First-principles data

PET-OMat-S (machine-learned potential) run on RhIn2 in Pnma (remark: doubtful: it relaxed to a cell whose proportions differ from the given one's by over 8%) finished: unit-cell volume (Z = 4) = 240.8 Å³
DFT (r2SCAN) run on LaSmYMgO5Cl in P21/c finished: unit-cell volume = 602.8 Å³, number of formula units Z = 4, volume per atom = 15.07 Å³
rVV10 run on Sn2SSe in Pmn2_1 finished: unit-cell volume = 219.1 Å³, number of formula units Z = 2
PBE0 run on hauerite (MnS2) in Pa-3 finished: unit-cell volume = 227.6 Å³, number of atoms in the cell = 12
revTPSS run on Zr2Ru3SiTe in R3m finished: unit-cell volume (hexagonal axes, Z = 3) = 359.1 Å³, volume per atom = 17.10 Å³
DFT (PBEsol) run on AlInGa2As4 in P-42m finished: unit-cell volume (8 atoms) = 192.4 Å³
PET-OMat-S (machine-learned potential) run on In3GaP4 in P-43m finished: unit-cell volume = 199.7 Å³, number of formula units Z = 1
rigid-ion Morse (force field) run on MgZnO2 in C2 finished: unit-cell volume = 297.2 Å³, number of atoms in the cell = 32